First-principles data

HfW2N4 (Pnnm, no. 58), temperature: 300; Boltzmann equation in PET-MAD, on a structure that the potential relaxed and DFT didn't; Tr(κL)/3 at 300 K (BTE, ML interatomic potential) 33.74 W/m-K; lattice thermal conductivity along the most conductive direction at 300 K from the Boltzmann transport equation with a machine-learned potential 55.09 W/m-K; κL along the lowest-κ direction at 300 K (MLIP, BTE) 15.91 W/m-K; MLIP-based Boltzmann-transport lattice thermal conductivity anisotropy (highest/lowest direction) at 300 K 3.46; MLIP-BTE average κ_lat at 300 K with no isotope scattering 36.21 W/m-K; mean frequency-normalised phonon linewidth at 300 K from MLIP-based Boltzmann transport 0.56 %
Pb3BiNiNb3O13 (Cc, no. 9), temperature: 300; Boltzmann equation in PET-OMat, on a structure that the potential relaxed and DFT didn't; Tr(κL)/3 at 300 K (BTE, ML interatomic potential) 0.92 W/m-K; lattice thermal conductivity along the most conductive direction at 300 K from the Boltzmann transport equation with a machine-learned potential 1.01 W/m-K; κL along the lowest-κ direction at 300 K (MLIP, BTE) 0.81 W/m-K; MLIP-based Boltzmann-transport lattice thermal conductivity anisotropy (highest/lowest direction) at 300 K 1.25; MLIP-BTE average κ_lat at 300 K with no isotope scattering 0.92 W/m-K; mean frequency-normalised phonon linewidth at 300 K from MLIP-based Boltzmann transport 5.37 %
Ba11GaBiAs8 (Iba2), temperature: 300; Boltzmann equation in PET-MAD, on a structure that the potential relaxed and DFT didn't; Tr(κL)/3 at 300 K (BTE, ML interatomic potential) 0.38 W/m-K; lattice thermal conductivity along the most conductive direction at 300 K from the Boltzmann transport equation with a machine-learned potential 0.40 W/m-K; κL along the lowest-κ direction at 300 K (MLIP, BTE) 0.36 W/m-K; MLIP-based Boltzmann-transport lattice thermal conductivity anisotropy (highest/lowest direction) at 300 K 1.10; MLIP-BTE average κ_lat at 300 K with no isotope scattering 0.38 W/m-K; mean frequency-normalised phonon linewidth at 300 K from MLIP-based Boltzmann transport 5.08 %